| compound | symmetry | system | theory | remark | result |
|---|---|---|---|---|---|
| ordered InSe<sub>0.5</sub>S<sub>0.5</sub> | Imm2, #44 | 2D slab, 1 layer | HISS | - | surface ionization energy 7.0 eV |
| rubidium tetraphenylborate (C<sub>24</sub>H<sub>20</sub>BRb) | I-42m, #121 | conduction electrons | r2SCAN + spin-orbit coupling | - | Seebeck coefficient α for a doping density of 1e+18/cm³ at 600 K -717 uV/K; Seebeck coefficient α for a doping density of 1e+19/cm³ at 600 K -518 uV/K; Seebeck coefficient α for a doping density of 1e+20/cm³ at 600 K -320 uV/K; Seebeck coefficient α for a doping density of 1e+21/cm³ at 600 K -122 uV/K |
| Y<sub>2</sub>Na<sub>2</sub>B<sub>2</sub>TeO<sub>10</sub> | P2<sub>1</sub>/c, #14 | - | HSE | - | calculated smallest direct band-gap energy E<sub>g</sub>,dir 5.09 eV |
| Zn2CrTa2O8 | C2/c | - | r2SCAN+U | - | energy above the convex hull 76 meV atom⁻¹; theoretical density 7.53 g/cm³; DFT+SOC formation energy -2.533 eV/atom |
| BeNi<sub>2</sub>Si<sub>2</sub> | P-3m1, #164 | - | r²SCAN | - | theoretical density 5.41 g/cm³; energy above the lowest-energy combination of other phases -22 meV atom⁻¹; E<sub>coh</sub> 4.96 eV/atom; density of states at the Fermi level 0.21 per eV per atom |
| SnMg<sub>2</sub>GeP<sub>4</sub> | I-4, #82 | mobile holes (h⁺) | HSE06 + spin-orbit coupling | - | (PF/τ)_max (300 K, abs(S) ≥ 100 μV/K) 14 ×10¹⁰ W/(m K² s) |
| Sc2NiP2 | P63/mmc | - | r²SCAN | - | bulk modulus B 126 GPa |
| magnesium dititanate (MgTi<sub>2</sub>O<sub>5</sub>) | Cmc2<sub>1</sub>, #36 | conduction electrons | r2SCAN + spin-orbit coupling | - | Seebeck coefficient α for a doping density of 1e+18/cm³ at 600 K -743 uV/K; Seebeck coefficient α for a doping density of 1e+19/cm³ at 600 K -545 uV/K; Seebeck coefficient α for a doping density of 1e+20/cm³ at 600 K -347 uV/K; Seebeck coefficient α for a doping density of 1e+21/cm³ at 600 K -156 uV/K |
| BaAg2In2 | Pnma | - | r²SCAN | - | ρλ product along the least favorable axis 32.5 ×10⁻¹⁶ Ω m² |
| InScMgSiO<sub>6</sub> | R3, #146 | on the lattice of MgAlInSiO6 | HSE12s | - | electron band mass 0.46 m₀ |
| ZrYP | I4/mmm, #139 | - | r²SCAN | - | principal component of the electric field gradient at the phosphorus site 0.61 ×10²¹ V/m²; P-site field-gradient asymmetry parameter 0.00 |
| HgCd<sub>2</sub>PbSe<sub>4</sub> | I-42m, #121 | - | r²SCAN | - | C33 52.88 GPa; C44 2.56 GPa; ω<sub>max</sub>(Γ) of the simulation cell 172.2 cm-1; alloy formation enthalpy from the I-42m parent compounds PbCd<sub>3</sub>Se<sub>4</sub> and PbHg<sub>3</sub>Se<sub>4</sub> 1.469 meV atom⁻¹; VRH Poisson's ratio 0.453; longitudinal wave speed c<sub>L</sub> in a polycrystal 2.884 km/s |
| ordered Ba<sub>0.75</sub>Sr<sub>0.25</sub> | Cmcm, #63 | neutral V<sub>Sr</sub>, 32-atom cell | GGA-PBEsol | - | D(E) averaged from about 0.4 eV below to about 0.4 eV above E<sub>F</sub> 1.496 states/eV per atom |
| Ir<sub>2</sub>HfMg(110) surface | P4/mmm, #123 | 4.5 Å film | HSE | - | calculated band gap E<sub>g</sub> 0.0 eV |
| Mn2SnS4 | Imma | - | r²SCAN | - | P(E<sub>F</sub>) 92 % |
| MgCo<sub>2</sub>Si | Immm, #71 | - | WC | - | D(E) averaged from about 0.4 eV below to about 0.4 eV above E<sub>F</sub> 0.546 states/eV per atom |
| Cs3FeBr5 | I4/mcm | - | r2SCAN+U+rVV10 | - | cesium 5p occupation number per atom 6.0; centre of gravity of the occupied Cs 5p states with respect to the top of the valence band -7.19 eV; iron 3d occupation number per atom 6.2; centre of gravity of the occupied Fe 3d states with respect to the top of the valence band -3.73 eV; bromine 4p occupation number per atom 5.7; centre of gravity of the occupied Br 4p states with respect to the top of the valence band -1.70 eV |
| gallium oxybromide (GaOBr) | Pca2<sub>1</sub>, #29 | - | r2SCAN+rVV10 | - | effective mass of electrons in the layer plane 0.37 m₀; electron effective mass for density of states calculations 0.37 m₀; effective conduction band density of states (300 K) 5.7e+18 per cm³; energy of the next conduction band above the lowest one 2.81 eV; effective hole mass 1.8 m₀; hole mass m<sub>h</sub> along the layers 1.2 m₀ |
| TiMn<sub>2</sub>F<sub>8</sub> | C2/m, #12 | - | r2SCAN+U | - | magnitude of e²qQ/h at the Ti site 17.0 MHz; Ti NQR frequency ν<sub>NQR</sub> (highest line) 3.62 MHz |
| CaIrPd | Imma | - | r²SCAN | - | Ca 3d partial density of states at the Fermi level per eV per Ca atom 0.10; Ir 5d partial density of states at the Fermi level per eV per Ir atom 0.79; Pd 4d partial density of states at the Fermi level per eV per Pd atom 0.38 |
| Zn<sub>3</sub>SrBa<sub>2</sub>F<sub>12</sub> | R-3m, #166 | - | r²SCAN | - | V/N 15 Å3/atom |
| GaZnZr<sub>6</sub> | P4/mmm, #123 | - | r²SCAN | - | bulk modulus B 100 GPa |
| BaEu2Cu6Al3 | C2/m | - | r²SCAN | - | D(E) averaged from about 0.4 eV below to about 0.4 eV above E<sub>F</sub> 1.244 states/eV per atom; spin polarization near the Fermi level 63.75 %; largest atomic spin magnetic moment 6.523 μ_B |
| Al<sub>4</sub>Au<sub>3</sub>IrY<sub>2</sub> | P-4m2, #115 | - | r²SCAN | metallic, and in good metals electrons carry most of the heat | Pugh's ductility index (B/G) 3.00; longitudinal sound velocity v<sub>L</sub> 4.25 km/s; shear sound velocity 2.04 km/s; Debye-averaged speed of sound 2.30 km/s; Debye characteristic temperature 257 K; amorphous limit of the lattice thermal conductivity 0.65 W/(m K) |
| KRaY(BO3)2 | R3m | - | r²SCAN | - | principal component of the electric field gradient at the potassium site 4.04 ×10²¹ V/m²; K-site field-gradient asymmetry parameter 0.00; magnitude of e²qQ/h at the K site 5.88 MHz; K NQR frequency ν<sub>NQR</sub> (highest line) 2.94 MHz; principal component of the electric field gradient at the radium site 25.5 ×10²¹ V/m²; Ra-site field-gradient asymmetry parameter 0.00 |
| SnGe7C4 | P3m1 | - | r²SCAN | - | formation energy from the elements 0.6 eV/atom |
| GaInMgTe<sub>4</sub> | I-4, #82 | at 300 K | r2SCAN+rVV10 | - | lattice contribution to the thermal conductivity 3.4 W/(m K); lattice thermal conductivity κ<sub>pure</sub> of isotopically pure material 3.4 W/(m K); lattice thermal conductivity including grain-boundary scattering (100 nm grains) 2.0 W/(m K); lattice thermal diffusivity (D<sub>lat</sub>) 2.8 mm²/s; isochoric volumetric heat capacity 1.19 MJ/(m³ K); heat-capacity-weighted phonon–phonon linewidth in per cent of frequency 0.98 |
| AlW<sub>2</sub>V<sub>5</sub> | I4/mmm, #139 | - | r²SCAN | - | perceptual lightness L* 78; CIELAB a* (+ red, − green) 2; b* coordinate in CIELAB colour space 0.00; C*<sub>ab</sub> 2 |
| CaPdP2O7 | Imma | F on O's site, site 8h at 0 0.06 0.7, in the growth that favours it most | r2SCAN with HSE06 band edges | - | energy of formation for net charge +1 with the electron chemical potential at the VBM 0.34 eV; energy of formation for net charge 0 with the electron chemical potential at the VBM 1.54 eV |
| CuTl<sub>2</sub>AsO<sub>4</sub> | P2<sub>1</sub>, #4 | - | r²SCAN | - | principal component of the electric field gradient at the copper site -9.31 ×10²¹ V/m²; Cu-site field-gradient asymmetry parameter 0.31; magnitude of e²qQ/h at the Cu site 49.5 MHz; Cu NQR frequency ν<sub>NQR</sub> (highest line) 25.1 MHz; principal component of the electric field gradient at the arsenic site 4.87 ×10²¹ V/m²; As-site field-gradient asymmetry parameter 0.62 |
| PbAl2Sb2O7 | R32 | - | r²SCAN | - | antimony 5s occupation number per atom 1.4; centre of gravity of the occupied Sb 5s states with respect to the top of the valence band -6.18 eV; antimony 5p occupation number per atom 1.6; centre of gravity of the occupied Sb 5p states with respect to the top of the valence band -3.48 eV; oxygen 2p occupation number per atom 5.1; centre of gravity of the occupied O 2p states with respect to the top of the valence band -2.99 eV |
| HfBi<sub>2</sub>CaO<sub>6</sub> | R3, #146 | -3.6% biaxial strain in the (0001) plane, other dimensions held | HSE | - | calculated direct gap E<sub>g</sub>,dir 4.350 eV; half-trace of the in-plane stress tensor (compression negative) -9.498 GPa |